Computed values

Q: What does HSE06+BSE give for KPtO6I (P312, no. 149)?
A: The first bright exciton energy EX is 2.774 eV.